Computed values

| Compound | Symmetry | Functional | Result |
|---|---|---|---|
| FeCu3F6 | R-3 | r²SCAN+U | magnetic moment 0.00 μB/formula unit |
| HfCaK2Se4 | P2/m | r²SCAN+rVV10 | net magnetic moment 0.00 μB per formula unit |